NbPt4 in I4/m, tetragonal by LDA → atomic volume 15.1 Å^3/atom
SrCuScSe3 in Cmcm, orthorhombic, at 300 K by r²SCAN → phonon frequency at 50% of cumulative κ_lat (grain size 100 nm) 57 1/cm, phonon frequency at 90% of cumulative κ_lat (grain size 100 nm) 166 1/cm
MgNiRuSn in F-43m, cubic by r²SCAN → nearest-neighbour bond length d(Mg–Ni) 2.69 Å, nearest-neighbour bond length d(Mg–Ru) 2.69 Å, nearest-neighbour bond length d(Ni–Sn) 2.69 Å
BONH2 in P1 by r²SCAN → bulk modulus 44 GPa
Sc4HfAs5 in Immm, orthorhombic by r²SCAN → reflectance at 450 nm 41 %, reflectance at 550 nm 42 %, reflectance at 633 nm 39 %, reflectance at 650 nm 38 %
YCu6O8 in Fm-3m, cubic by r²SCAN → saturation magnetization 0.055 T, P(EF) -1 %
Ba2ScMoO6 in I4/mmm, tetragonal by r²SCAN+U → net spin moment 0.00 μ_B/atom
Nb5Rh4Ir in P4/mmm, tetragonal by r²SCAN → shear modulus 86.7 GPa, Young's modulus E 233 GPa, Poisson's ratio ν 0.34, mass density 11.3 g/cm^3, bulk modulus 244 GPa, universal anisotropic index 1.5
Zr6As2O in C2/m, monoclinic by r²SCAN → magnitude of the O quadrupole coupling constant 1.28 MHz, highest pure quadrupole resonance frequency of oxygen 0.370 MHz
indium formate in P6_3, hexagonal, Mg_{In} defect, in equilibrium with the phases into which the crystal would decompose by r²SCAN+rVV10 with HSE06 band edges (remark: further charges may be stable) → charge-state 0 formation energy (EF at the VB maximum) 2.22 eV, charge-state -1 formation energy (EF at the VB maximum) 4.40 eV
RaCeMn2O5 in P4/mmm, tetragonal by r²SCAN+U → radium 6d density of states at the Fermi energy per eV per radium atom 0.005, cerium 5d density of states at the Fermi energy per eV per cerium atom 0.018, cerium 4f density of states at the Fermi energy per eV per cerium atom 2.35, manganese 3d density of states at the Fermi energy per eV per manganese atom 0.17, oxygen 2p density of states at the Fermi energy per eV per oxygen atom 0.091
1L-Cu2WS4/1L-GaSe by HSE06 with r²SCAN's spin-orbit shift → computed Eg(bottom layer) 2.983 eV, computed Eg(top layer) 2.485 eV
Rb2RaCd2O4 in C2/m, monoclinic by HSE06 → computed band gap 2.49 eV
FeRh2 in Cm, monoclinic by r²SCAN → formation enthalpy -0.09 eV atom⁻¹
K2Fe(SO4)2·2H2O in P-1, triclinic by r²SCAN+U → elastic constant C45 0.6 GPa, elastic constant C46 1.6 GPa, elastic constant C56 7.2 GPa
K16Cd8OTe15 (010) surface in Pmn2_1, orthorhombic by r²SCAN (remark: on (010), O next to K, H to O) → r2SCAN dissociative adsorption energy of H2O (adjacent fragments) -1.46 eV